Computed values

formula, space group, theory, elastic constant C11 [GPa], elastic constant C12 [GPa], elastic constant C13 [GPa], elastic constant C22 [GPa], elastic constant C23 [GPa], elastic constant C33 [GPa]
Tb2NiMnO6, P21/c, r2SCAN+U, 298, 156, 128, 292, 140, 325